First-principles data

1. LiAuGe2 (space group P-6m2): SOGGA (remark: without LO-TO splitting) top zone-centre optical mode 402 cm⁻¹